First-principles data

Ca2As (space group I4/mmm), electrons by r2SCAN + spin-orbit coupling (remark: The undoped crystal's own electrons and holes change the coefficient by 10 μV/K or more up to 10²⁰ per cm³ at 300 K, up to 10²⁰ at 600 K and up to 10²¹ at 900 K, and the second set's often at heavier doping and lower temperature too. Those values hang on the overlap, and on giving electrons and holes the same relaxation time. r2SCAN can close a real gap. HSE06 gives these bands a gap of 0.39 eV) => thermoelectric power at 300 K and a carrier density of 1e+18 cm⁻³ -16 uV/K, thermoelectric power at 300 K and a carrier density of 1e+19 cm⁻³ -18 uV/K, thermoelectric power at 300 K and a carrier density of 1e+20 cm⁻³ -37 uV/K, thermoelectric power at 300 K and a carrier density of 1e+21 cm⁻³ -23 uV/K
half-Heusler MgCuBi (space group F-43m) by derived from the RPA on a second structure type (on r2SCAN's orbitals) => absolute RPA energy difference relative to the ZrBeSi-type structure 214 meV atom⁻¹
SrCu2HfO4 (space group P2/c, #13) by the study of doping limits (r2SCAN, against HSE06's band edges) => EF − EV at the p-type doping limit -0.27 eV, n-type Fermi-level pinning position below the conduction band edge 1.93 eV
Nb2Co3B2 (space group C2/m, #12) by r2SCAN => number of electrons in occupied 4d states per Nb atom 4.2, centroid of the occupied Nb 4d PDOS (EF = 0) -3.08 eV, number of electrons in occupied 3d states per Co atom 7.7, centroid of the occupied Co 3d PDOS (EF = 0) -2.62 eV, number of electrons in occupied 2p states per B atom 2.7, centroid of the occupied B 2p PDOS (EF = 0) -4.06 eV
MgO, S_{O} center by HSE06 (remark: further charges may be stable) => emission linewidth at 300 K for electron capture by the +1 charge state 0.66 eV
InGaAl2N4 (space group P-42m, #111), (001)-plane biaxial strain: +1% by r2SCAN => εzz (z normal to the (001) plane) -1.151 %
BiIn2S4 (space group Imma, #74), (101) facet, outermost layer a half layer of In, subsurface In and 4 S by r2SCAN+rVV10 => outward displacement of the outermost In atoms relative to the slab centre 0.25 Å
PdSnGe (space group F-43m, #216) by r2SCAN (remark: metallic, and in good metals electrons carry most of the heat) => Pugh's ductility index (B/G) 5.97, P-wave velocity VP 3.89 km s⁻¹, speed of sound (transverse waves) 1.44 km s⁻¹, average sound velocity 1.64 km s⁻¹, characteristic Debye temperature Θ 178 K, lower limit of lattice thermal conductivity 0.50 W/mK
InTe2Se (space group P21/m, #11) by r2SCAN+rVV10 => average In vibrational frequency ωav 102 1/cm, average Te vibrational frequency ωav 90 1/cm, average Se vibrational frequency ωav 135 1/cm
MoRu7 (space group P-6m2, #187) by r2SCAN => superconducting gap Δ 0.39 meV, relative spread of the superconducting gap 45 %, λL 40 nm, coherence length in the superconducting state 170 nm, electronic heat capacity coefficient renormalised by electron-phonon coupling 24 mJ/(K² mol of formula units), total DOS at the Fermi level (both spins) 0.84 per eV per atom
Mg6RhPd2 (space group P-3m1, #164) by r2SCAN => compression modulus 75 GPa
MgRhIrGa (space group F-43m, #216) by r2SCAN => number of electrons in occupied 4d states per Rh atom 8.6, centroid of the occupied Rh 4d PDOS (EF = 0) -2.30 eV, number of electrons in occupied 5d states per Ir atom 8.3, centroid of the occupied Ir 5d PDOS (EF = 0) -2.44 eV, number of electrons in occupied 4s states per Ga atom 1.2, centroid of the occupied Ga 4s PDOS (EF = 0) -7.36 eV
YbFe(OH)2Cl2 (space group Cm, #8) by r2SCAN+U+rVV10 => calculated Eg^SOC 0.00 eV
Zn0.9375Cd0.0625Te/InAs on InAs(110) by HSE06 + spin-orbit coupling (remark: this method failed a lab check: barrier for electrons) => CBM of InAs relative to Zn0.9375Cd0.0625Te -1.519 eV
BiIrS (space group P213, #198) by r2SCAN => mean Bader basin volume V_Bader of Bi 21.5 Å^3, mean Bader basin volume V_Bader of Ir 19.3 Å^3, mean Bader basin volume V_Bader of S 18.4 Å^3
MgRh4Al3 (space group Cmmm, #65), (001)-plane biaxial strain: +1% by PBEsol => DOS within ~0.2 eV of EF 0.182 states/eV per atom, energy relative to the unstrained structure 2.789 meV atom⁻¹, average in-plane normal stress (+ tensile, − compressive) 3.485 GPa